First-principles data

compound; symmetry; theory; result
hexagonal ScS; P-6m2; DFT (r2SCAN); "lowest optical phonon at the zone centre (negative if imaginary) 285.4 cm⁻¹; mean linear thermal expansion coefficient at 300 K 11.53 10⁻⁶/K; thermal expansion coefficient across the c axis at 300 K 12.26 10⁻⁶/K; thermal expansion coefficient along the c axis at 300 K 10.06 10⁻⁶/K; mean Grüneisen parameter at 300 K 1.642; heat capacity at constant pressure at 300 K 47.54 J/(mol K)"
Cr3Si-type Ta3Pt; -; DFT (PBEsol); "lowest optical phonon at the zone centre (negative if imaginary) 65.17 cm⁻¹; mean linear thermal expansion coefficient at 300 K 6.088 10⁻⁶/K; mean Grüneisen parameter at 300 K 1.832; heat capacity at constant pressure at 300 K 100.32 J/(mol K); entropy at 298.15 K 160.76 J/(mol K)"
MgScPtAu; F-43m; DFT (r2SCAN); "lowest optical phonon at the zone centre (negative if imaginary) 67.74 cm⁻¹; mean linear thermal expansion coefficient at 300 K 14.28 10⁻⁶/K; mean Grüneisen parameter at 300 K 2.315; heat capacity at constant pressure at 300 K 98.72 J/(mol K); entropy at 298.15 K 160.32 J/(mol K)"
ZrNiSi; Pnma; DFT (r2SCAN); "lowest optical phonon at the zone centre (negative if imaginary) 142.1 cm⁻¹; mean linear thermal expansion coefficient at 300 K 8.194 10⁻⁶/K; mean Grüneisen parameter at 300 K 1.688; heat capacity at constant pressure at 300 K 68.22 J/(mol K); entropy at 298.15 K 77.22 J/(mol K)"